First-principles data

Within PET-MAD-S 1.6 (machine-learned potential), CNb$_2$ (P$\bar{3}$m1) is found to have a unit cell volume of 42.54 Å³ and a number of formula units Z of 1.
Within r2SCAN meta-GGA, BaY$_2$O$_4$ (barium yttrium oxide) (P2/m) is found to have a unit cell volume of 127.9 Å³ and a number of atoms in the cell of 7.
Within PBE+U, RbGdMo2O8 (C2/c) is found to have a unit cell volume of 680.6 Å³, a number of formula units Z of 4 and a volume per atom of 14.18 Å³.
ZrAuCuIn (F$\bar{4}$3m) was studied in LDA+SOC, where its unit cell volume (Z = 4) equals 274.5 Å³ and its volume per atom equals 17.15 Å³.
Ba$_2$CoZnN (P4/mmm) was studied in HSE06 hybrid DFT, where its unit cell volume (5 atoms) equals 118.0 Å³.
Within PET-OMAD-S (machine-learned potential), tetragonal barium titanium oxide is found to have a unit cell volume of 63.67 Å³, a number of formula units Z of 1 and a volume per atom of 12.73 Å³.
MoP$_2$ (molybdenum diphosphide) (Cmc2$_1$) was studied in vdW-DF-cx, where its unit cell volume (Z = 4) equals 176.0 Å³.
AlCl3 (Pm-3m) was studied in SevenNet-l3i5 (machine-learned potential), where its unit cell volume equals 105.9 Å³, its number of atoms in the cell equals 4 and its volume per atom equals 26.47 Å³.